Computed values

Compound	Symmetry	Theory	Mean Bader charge (Cu) [e]	Mean Bader charge (Ag) [e]	Mean Bader charge (Al) [e]
Cu5AgAl6	P2/m	r²SCAN	-1.05	-1.47	1.12